According to r2SCAN+rVV10, the (0001) surface of Sn2As2Te5 (P-3m1) has a surface ionisation energy of 5.0 eV.
At the r2SCAN level, GeCdZn<sub>5</sub>Se<sub>7</sub> (R3m, rhombohedral) shows a theoretical density of 5.135 g/cm3, an avg. NN distance r<sub>NN</sub> of 2.500 Å, a lattice constant a of 4.050 Å, a lattice parameter c of 72.72 Å and a Ge-site bond length averaged over the 4 nearest neighbours of 2.728 Å.
At the r2SCAN+U level, NaTl2NpCl6 (C2/m) shows a Np magnetic moment of 3.69 μB.
At the r2SCAN level, Cs3VO2(SO4)2 (P2/c) shows an electron DOS effective mass of 18 m_e, a conduction band effective density of states N<sub>c</sub> at room temperature of 1.9e+21 cm⁻³, a spacing of the two lowest CBs of 0.00 eV, a density of states effective mass of holes of 27 m_e, an effective density of states at the valence band edge at room temperature of 3.5e+21 cm⁻³ and an energy offset between the first and second valence bands of 0.00 eV.